DFT results

* Ca2FeAsO6 (P4mm): r2SCAN+U bulk modulus 101 GPa